{"compound": "rutile chromium(IV) oxide", "method": "r²SCAN", "largest atomic moment [μB]": 1.83, "magnetisation [T]": 0.83, "size of the spin polarisation at Fermi level [%]": 100, "lead of parallel spins over the best other order [meV per magnetic atom]": 49, "expt.": "saturation magnetisation 0.647 T (rutile, 293 K)"}